triclinic CrO(SeO4) (space group P-1) by r²SCAN => B/G ratio 1.33, longitudinal sound velocity 6.11 km s⁻¹, transverse wave speed c_T 3.74 km s⁻¹, mean sound velocity v_m 4.13 km s⁻¹, Debye temperature θ_D 535 K, minimum lattice thermal conductivity 1.4 W/m·K
orthorhombic Cd2ZnS3 (space group Imm2), F_{S}, site 2b at 0 0.5 0.72, in the growth that favours it most by r2SCAN with HSE06 band edges (remark: further charges may be stable) => formation energy (charge +1, Fermi level at VBM) -0.69 eV, formation energy (charge -1, Fermi level at VBM) 3.79 eV